Simulation summary

compound  symmetry  system  method  E_form [eV]
cubic La2Ir2O7 (lanthanum iridium oxide)  No. 227  point defect V(O)^0, O-rich  PBEsol  3.98